Computed values

We ran r²SCAN on tetragonal MgZrPd6 (space group P4/mmm, No. 123) and found that its elastic constant (C11) is 204 GPa, its elastic constant (C12) is 138 GPa, its elastic constant (C13) is 137 GPa, its elastic constant (C33) is 196 GPa, its elastic constant (C44) is 89.8 GPa and its elastic constant (C66) is 87.4 GPa.
When La3Rh4Ge4 (space group Immm) is calculated with r²SCAN, the elastic constant (C44) is 34.8 GPa, the elastic constant (C55) is 40.9 GPa and the elastic constant (C66) is 57.3 GPa.
When cubic MgPtIn (space group F-43m, No. 216) is calculated with r²SCAN, the elastic constant (C11) is 128 GPa, the elastic constant (C12) is 75.2 GPa and the elastic constant (C44) is 23.1 GPa.
When Cu[B(OH)4]Cl (space group P4/n) is calculated with r²SCAN, the elastic constant (C16) is -3.0 GPa.